Calculations on Ba3Sc2WO9 (space group P-3m1) with r2SCANh yield an energy of formation of -3.33 eV per atom.
Calculations on NbO(SeO3)F (space group P2_1/c) with r2SCAN+rVV10 yield an energy of formation of -2.10 eV per atom.
Calculations on Pt5NiGeSi2 (space group Amm2) with BEEF-vdW (remark: doubtful: it includes the strain energy of another functional's geometry) yield an energy of formation of -0.46 eV per atom.
Calculations on NiAgPb4 (space group P4/mmm) with hybrid DFT (HSE06) yield an energy of formation of 0.09 eV per atom.
With DFT (r2SCAN), we obtain for Li2ZnS2 (space group P3m1) an energy of formation of -1.26 eV per atom.
With optB88-vdW, we obtain for NbAu2 (space group P6/mmm) an energy of formation of -0.15 eV per atom.
Calculations on Pb2CaNSb (space group P4/mmm) with BEEF-vdW yield an energy of formation of -0.11 eV per atom.
With DFT (r2SCAN), we obtain for Fr2NaCaF6 (space group Fm-3m) an energy of formation of -2.97 eV per atom.
With rev-vdW-DF2, we obtain for PdO2 (space group Pnma) an energy of formation of -0.48 eV per atom.
Calculations on YMg3Ga2 (space group Immm) with DFT (r2SCAN) yield an energy of formation of -0.34 eV per atom.
Calculations on Sc8Ni7CuP8H (space group Pm) (nonmagnetic calculation) with DFT (r2SCAN) yield an energy of formation of -1.17 eV per atom.
Calculations on La2PdPtSb2 (space group P3m1) with r2SCAN+rVV10 yield an energy of formation of -1.29 eV per atom.
With r2SCAN+U, we obtain for Rb2PuBr6 (space group P2_1/c) an energy of formation of -1.84 eV per atom.
With r2SCAN+rVV10, we obtain for Na3BaEu2BiSb2 (space group Amm2) an energy of formation of -0.97 eV per atom.
Calculations on FeMo3S4 (space group P-1) with DFT (r2SCAN) yield an energy of formation of -0.71 eV per atom.
With DFT (r2SCAN), we obtain for KNaNb2O6 (space group Pm) an energy of formation of -2.75 eV per atom.
Calculations on Co2F5 (space group P-1) with r2SCAN+U yield an energy of formation of -2.20 eV per atom.
Calculations on BeAl3As3Se (space group Pmn21) with HSEsol yield an energy of formation of -0.63 eV per atom.
With DFT (r2SCAN), we obtain for Zr4InBiN2 (space group P-6m2) an energy of formation of -1.11 eV per atom.
With LAK, we obtain for Cs2NaFeI6 (space group P-3m1) (remark: doubtful: it includes the strain energy of another functional's geometry) an energy of formation of -1.30 eV per atom.
With DFT (r2SCAN), we obtain for La3Hg3Sb4 (space group I-43d) an energy of formation of -0.70 eV per atom.
With DFT (r2SCAN), we obtain for Pd3Tl2S2 (space group R-3m) an energy of formation of -0.42 eV per atom.
With DFT-LDA, we obtain for MgIrLi2 (space group P4/mmm) an energy of formation of -0.06 eV per atom.
With DFT (r2SCAN), we obtain for CaMgSiO4 (space group Pnma) an energy of formation of -3.17 eV per atom. When it is measured, the formation enthalpy is -2251 kJ/mol (monticellite, 298 K).